Simulation summary

Crystal & Space group & Theory & Mean hole mass [mₑ] \\
\hline
pyrochlore Dy2O7Sn2 & - & r²SCAN, without spin-orbit coupling, averaged at 300 K & 1.85 \\
GeLi2S3 & #36 & r²SCAN, averaged at 300 K, over all directions & 1.27 \\